A (010) slab of monoclinic AlIn4P3Sb2 (space group Cm) (8.5 Å thick) was studied in r²SCAN+D3(BJ)-ATM, where its surface ionization potential equals 5.2 eV.
A (11-20) slab of trigonal Al2NP (space group P3m1) (5.2 Å thick) was studied in LAK, where its surface ionization potential equals 5.7 eV.
The (010) surface of InGaN2 (space group Pmc21) (17.5 Å film) was studied in PBE, where its surface ionization potential equals 5.1 eV.
Within HSE06, the (001) surface of rock-salt RbBr (space group Fm-3m) (10.2 Å film) is found to have a surface ionization potential of 6.6 eV.
The (102) surface of ThNH (space group P42/mmc) was studied in r²SCAN+rVV10, where its surface ionization potential equals 4.4 eV.
Within rev-vdW-DF2, a sheet of HfSSe (space group C2/m) (2 layers) is found to have a surface ionization potential of 6.1 eV.
A (110) slab of vacancy-ordered double perovskite Br6Cs2Pt (11.7 Å thick) was studied in PBE, where its surface ionization potential equals 6.3 eV.
Within RPBE, a (11-20) slab of rhombohedral AlO3Sc (space group R3c) (5.1 Å thick) is found to have a surface ionization potential of 6.3 eV.